Calculated properties

| compound | space group | theory | result |
|---|---|---|---|
| Ba2MnS4 | I4/mmm, #139 | r2SCAN+rVV10 | shear modulus G 24.9 GPa; E-modulus 64.9 GPa; Poisson ratio (ν) 0.30; theoretical density 4.42 g/cm^3; B 55.1 GPa; universal elastic anisotropy index 0.31 |
| Ca3Ge2P4 | P2_1/c, #14 | r2SCAN shifted to the HSE06 gap | theoretical absorption edge offset above Eg 0.64 eV; E_onset (direct absorption, α = 10/μm) 2.34 eV; direct-transition absorption coefficient α(589 nm) 2.4 per μm; ideal solar conversion efficiency of a 0.5 micron thick PV cell without phonon-assisted absorption 15.3 % |
| HfTaCo | Fmmm | r²SCAN | ħω_p 2.63 eV; root-mean-square Fermi velocity 2.28 ×10⁵ m/s; electrical resistivity times electron MFP 18.5 ×10⁻¹⁶ Ω m²; lowest plasma frequency ωp 2.29 eV; largest principal plasma frequency 2.98 eV; best-axis ρλ 15.0 ×10⁻¹⁶ Ω m² |
| ScSCl | Pmmn, #59 | HSE06+D3 | incompressibility 27 GPa |